The (10-14) surface of HfNiH$_3$ (space group #167) was studied in RPBE, where its RPBE ΔE$_{ads}$(*H) equals -0.46 eV.
The (010) surface of IrNb3Mo2Te8 (space group P1) was studied in RPBE (remark: relaxed again to a volume 8% larger than its try's), where its RPBE ΔE$_{ads}$(*H) equals -0.22 eV, its RPBE ΔE$_{ads}$(*S) equals -0.14 eV and its DFT-RPBE ΔΔE_ads(H − S) equals -0.08 eV.